| Compound | Space group | System | Method | Result |
|---|---|---|---|---|
| orthorhombic CdAs2 | Aea2 | temperature: 300, bands: hse06, carriers: holes, doping: 19 | r2SCAN's bands fitted to HSE06's (with spin-orbit coupling) | band gap of the bands used, in HSE06 with spin-orbit coupling 1.52 eV |
| monoclinic Na5InS4 | P2_1/m | T = 300 K | r²SCAN | lattice thermal conductivity within one 100 nm grain (a) 0.79 W/(m K); lattice thermal conductivity within one 100 nm grain (b) 0.89 W/(m K); lattice thermal conductivity within one 100 nm grain (c) 0.80 W/(m K) |
| Tl2BiSbSe4 | Imma | - | r2SCAN+rVV10 | field gradient Vzz (Bi) 4.22 ×10²¹ V/m²; field gradient's asymmetry (Bi) 0.07; quadrupole coupling size (Bi) 43.0 MHz; highest NQR line (Bi) 7.17 MHz; field gradient Vzz (Sb) 2.60 ×10²¹ V/m²; field gradient's asymmetry (Sb) 0.07 |
| GdIn3O6 | I212121 | - | r²SCAN | net moment 0.00 μB per atom |
| orthorhombic Mg3MoN4 | Pmn2_1 | carbon on the nitrogen site (CN), Wyckoff site 4b, x = 0.23, y = 0.68, z = 0.6, at equilibrium with the host's decomposition phases | r2SCAN with HSE06 band edges | formation energy with Fermi level at valence band top (charge +1) 2.29 eV; formation energy with Fermi level at valence band top (charge 0) 3.27 eV; formation energy with Fermi level at valence band top (charge -1) 4.99 eV |
| MgNi2SbO6 | R3 | - | r2SCAN+U | elastic constant (C11) 267 GPa; elastic constant (C12) 169 GPa; elastic constant (C13) 113 GPa; elastic constant (C33) 266 GPa; elastic constant (C44) 45.5 GPa; elastic constant (C14) 16.8 GPa |
| trigonal Zr2Sn2S3Se5 | P3m1 | neutral missing selenium atom (VSe) (site 5 of 5), 36-atom cell, chemical potentials of the pure elements | r2SCAN+rVV10 | defect formation energy 3.51 eV |
| tetragonal MgRuSn | P4/nmm | - | r²SCAN | bulk modulus 81 GPa |